Task: estimate the r²SCAN+rVV10 result for P6/mmm ThNi2(10-11) on F-43m BeSe(100).
Answer: closest atomic contact across the interface 2.12 Å and interface dipole potential step ΔV -0.960 eV

Q: What does r²SCAN+rVV10 give for I41md TaAs(001) on Cmcm Zr3AlN(010)?
A: The closest atomic contact across the interface is 2.85 Å and the work function of TaAs minus that of Zr3AlN is 0.40 eV.

Q: What does r²SCAN+rVV10 give for tetragonal TiAl(101)/orthorhombic SrCaSn(001)?
A: The closest atomic contact across the interface is 2.91 Å and the interface dipole potential step ΔV is 1.79 eV.

Q: What does r²SCAN+rVV10 give for P63/mmc Dy(0001) on Ibam SiSe2(010)?
A: The closest atomic contact across the interface is 2.71 Å and the interface dipole potential step ΔV is -0.947 eV.

Q: What does r²SCAN+rVV10 give for trigonal HfTe2(0001)/triclinic Fe3Al2Si3(001)?
A: The closest atomic contact across the interface is 2.58 Å and the interface dipole potential step ΔV is 0.32 eV.

Task: estimate the r²SCAN+rVV10 result for Fm-3m LaMg3(110) on Ia-3 Lu2O3(110).
Answer: closest atomic contact across the interface 1.98 Å and interface dipole potential step ΔV 2.04 eV

Q: What does r²SCAN+rVV10 give for trigonal SiO2(10-10)/orthorhombic GdGaO3(110)?
A: The closest atomic contact across the interface is 1.66 Å.

Task: estimate the r²SCAN+rVV10 result for rhombohedral NiTiO3(0001)/SiO2(101) [P41212].
Answer: closest atomic contact across the interface 1.62 Å and interface dipole potential step ΔV -2.89 eV

Task: estimate the r²SCAN+rVV10 result for tetragonal FePt(100)/tetragonal SnO2(100).
Answer: closest atomic contact across the interface 1.93 Å and interface dipole potential step ΔV -1.89 eV

Task: estimate the r²SCAN+rVV10 result for cubic Mo(110)/orthorhombic Ca2Al2O5(010).
Answer: closest atomic contact across the interface 2.02 Å and interface dipole potential step ΔV 1.17 eV

Q: What does r²SCAN+rVV10 give for P-6m2 MoP(10-11) on Pmc21 AlGaN2(010) [wurtzite (10-10)], fit 2?
A: The closest atomic contact across the interface is 1.81 Å and the interface dipole potential step ΔV is 0.123 eV.

Task: estimate the r²SCAN+rVV10 result for hexagonal LaGa2(10-11)/cubic InP(110).
Answer: closest atomic contact across the interface 2.42 Å and interface dipole potential step ΔV -0.58 eV

Q: What does r²SCAN+rVV10 give for cubic HfC(100)/orthorhombic ScAlN2(010) [wurtzite (10-10)]?
A: The closest atomic contact across the interface is 2.34 Å and the interface dipole potential step ΔV is 1.46 eV.

Q: What does r²SCAN+rVV10 give for cubic TiRu(110)/tetragonal CuAlTe2(110)?
A: The closest atomic contact across the interface is 2.37 Å and the interface dipole potential step ΔV is 0.38 eV.

Q: What does r²SCAN+rVV10 give for cubic TiW(110) [bcc (110)]/cubic HfO2(110)?
A: The closest atomic contact across the interface is 2.12 Å and the interface dipole potential step ΔV is 2.68 eV.

Task: estimate the r²SCAN+rVV10 result for tetragonal Hf3Si2(111)/hexagonal GaN(10-10).
Answer: closest atomic contact across the interface 2.12 Å and interface dipole potential step ΔV -0.25 eV